Calculated properties

We ran r2SCAN+rVV10 on TlSrSeBr [R3m, no. 160] and found that its distance to the convex hull is 33 meV per atom, its cohesive energy Ec is 3.77 eV atom⁻¹, its D_calc is 5.54 g cm⁻³ and its formation energy with SOC is -1.610 eV atom⁻¹.